DFT results

When Sr2Mg4GaSn3 (P-4m2) is calculated with DFT-r2SCAN, the volumetric mass density is 4.30 g/cm^3.
We ran DFT-HSE06 on BeZnSe2 (I-42d) and found that its theoretical band gap is 3.6 eV.
When Ba(BF4)(PF6) (P-62m) is calculated with DFT-r2SCAN, the ⟨ε∞⟩ is 1.85.
When BiTeSe (C2/m) is calculated with r²SCAN shifted to the HSE06 gap+SOC, the RI (long-wavelength limit) is 4.67, the high-frequency dielectric constant is 21.8, the refractive index at a wavelength of 589 nm is 4.47, the Δn (long-wavelength limit) is 1.476, the optical birefringence at 589 nm is 0.572 and the threshold energy for direct absorption of 1 per micrometer is 0.55 eV.
We ran PET-OMAD-S (machine-learned potential) on Cd2AgZn (Pm) and found that its lowest zone-centre optic mode frequency (negative when imaginary) is 46.97 cm⁻¹.
We ran r²SCAN shifted to the HSE06 gap on ordered LiTa0.5Nb0.5S2 (P-6m2) and found that its RI (long-wavelength limit) is 3.32, its high-frequency dielectric constant is 11.0, its refractive index at a wavelength of 589 nm is 4.57, its Δn (long-wavelength limit) is 0.757, its optical birefringence at 589 nm is 2.031 and its threshold energy for direct absorption of 1 per micrometer is 1.84 eV.
When CsNa2Bi (Pmmn) (-1.5% uniaxial strain along [010]) is calculated with DFT-PBEsol, the lowest zone-centre optic mode frequency (negative when imaginary) is 38.08 cm⁻¹.
We ran DFT-r2SCAN on ordered In0.4Ga0.4Al0.2N (R3m) and found that its volumetric mass density is 6.040 g/cm^3, its average nearest-neighbor distance is 1.959 Å, its a-axis lattice constant is 3.297 Å, its c-axis lattice parameter is 40.83 Å and its mean N-site bond distance (CN = 4) is 2.030 Å.
When amorphous silicon oxynitride (N/(N+O) = 0.76) is calculated with r²SCAN+rVV10 (remark: a learned potential made the glass; this method failed its lab check; its conductivities tend to be low), the κAF at 300 K is 1.34 W/mK and the 300 K thermal diffusivity is 0.657 mm²/s.
When P3121 BeF2(10-10) on Fm-3m HfO2(110) is calculated with r²SCAN+rVV10, the shortest interfacial contact distance is 1.53 Å.
When Ba3Rh4Cu2 (C2/m) is calculated with DFT-r2SCAN, the stiffness coefficient c44 is 29.5 GPa, the stiffness coefficient c55 is 16.6 GPa, the stiffness coefficient c66 is 15.0 GPa, the stiffness coefficient c15 is -10.7 GPa, the stiffness coefficient c25 is 8.8 GPa and the stiffness coefficient c35 is 13.3 GPa.
We ran r²SCAN+U and HSE06 on MgCoCr4O8 (I-4m2) and found that its static εr is 9.
We ran phonons at Γ and the response to a field (r²SCAN+rVV10) on Sc3InS6 (R3) and found that its static dielectric constant used in AMSET is 20.2 and its effective energy of the polar optical phonons is 43 meV.
We ran DFT-HSE06 on ErCuW2O8 (P-1) (remark: 4f levels left out) and found that its theoretical band gap is 2.3 eV.
When Na2BaVSe4 (I-42m) is calculated with r²SCAN+rVV10, the net magnetic moment μ is 0.1 μB per atom.
We ran DFT-r2SCAN on BaSr2CaAu (P4/mmm) and found that its color coordinate L* is 80, its color coordinate a* is -5, its b* value is 5 and its metric chroma C*ab is 7.
When orthorhombic calcium hafnate (Pnma) (gap: G0W0, wavelength: 589, thickness: 500) is calculated with DFT-r2SCAN, the theoretical Kane energy at the minimum direct band gap is 0.59 eV.
When La2NiGa4Sn2 (I4/mmm) is calculated with DFT-r2SCAN, the electronic DOS at the Fermi energy is 0.42 per eV per atom.
We ran DFT-r2SCAN on the (11-2) surface of Pd13Ge2 (P-1) (ending in Pd13Ge2 over Pd13Ge2) and found that its surface energy γ is 1.4 J m⁻².
We ran DFT-r2SCAN on Tl2CuCrS4 (Fddd) and found that its atomic volume is 24 Å³ per atom.
When ScCo3Si2 (P6/mmm) is calculated with DFT-r2SCAN, the scandium 3d density of states at the Fermi energy per eV per scandium atom is 0.24, the cobalt 3d density of states at the Fermi energy per eV per cobalt atom is 0.55 and the silicon 3p density of states at the Fermi energy per eV per silicon atom is 0.18.
We ran DFT-r2SCAN on Sc2ZnGa3 (P3m1) and found that its real relative permittivity (n² − k²) at 633 nm is 1.4 and its ε2 at 633 nm is 25.
When BaCaMgP2 (Cmc21) is calculated with diffusion Monte Carlo on cohesion (with LDA's fixed nodes, against r²SCAN), the DMC correction to E_coh is -0.16 eV per atom.
When BaAuSeF (Cmme) is calculated with DFT-r2SCAN, the Au rms displacement ⟨u²⟩^(1/2) per Cartesian component at 0 K is 4.2 pm and the Au rms displacement ⟨u²⟩^(1/2) per Cartesian component at 300 K is 13.9 pm.
We ran r²SCAN+rVV10 on an isolated Mn solute atom in Sb4Te3 (R-3m) (remark: it replaces Sb; with a chemical potential of 0.0 eV for the replaced atom) and found that its dissolution energy from the elemental solute is -1.02 eV.
We ran r²SCAN+D3(BJ) on C16H4Cl4Bi4 (P-1) and found that its average DOS within approximately ±0.4 eV of the Fermi level is 0.066 states/eV per atom.
When LaCrC2 (Amm2) (at 2 GPa) is calculated with DFT-PBEsol, the a-axis lattice constant is 4.053 Å, the lattice parameter b is 4.634 Å, the c-axis lattice parameter is 5.935 Å, the volumetric mass density is 6.403 g/cm^3, the average nearest-neighbor distance is 1.870 Å and the shortest C–neighbor distance in the first coordination shell is 1.440 Å.
We ran DFT-r2SCAN on ordered Pt3Te1.5Se0.5 (R3) and found that its atomic volume is 21 Å³ per atom.
We ran r²SCAN+rVV10 on CuC6O6S2F4·6H2O (P-1) and found that its DOS effective mass md* of the conduction band is 12 m0, its effective density of states in the conduction band at 300 K is 1.1e+21 cm^-3, its energy of the next same-spin conduction band above the lowest conduction band is 1.60 eV, its energy separation to the opposite-spin conduction band minimum is 1.63 eV, its density-of-states mass md* for holes is 15 m0 and its effective density of states in the valence band at 300 K is 1.4e+21 cm^-3.
When a neutral Ga-site vacancy (V_Ga) in NiGa5 (I4/mcm) (Ga-rich chemical potential, lattice site 4c, frac. coords. [0, 0, 0]) is calculated with DFT-r2SCAN, the unrelaxed defect formation energy is 0.96 eV and the total moment difference (final − initial) is 0.0 μ_B.
When DyPtAl (Pnma) is calculated with DFT-r2SCAN, the Drude plasma frequency is 3.57 eV, the square root of the mean-square Fermi velocity is 4.60 ×10⁵ m/s, the λ × ρ0 is 19.8 ×10⁻¹⁶ Ω m², the ħω_p,min is 2.84 eV, the largest principal plasma frequency is 3.91 eV and the ρλ along the most favorable axis is 17.0 ×10⁻¹⁶ Ω m².
We ran r²SCAN+rVV10 on CuScSn2Se5 (Cmc21) and found that its shortest Cu–Se distance is 2.35 Å, its shortest Sc–Se distance is 2.66 Å and its shortest Sn–Se distance is 2.71 Å.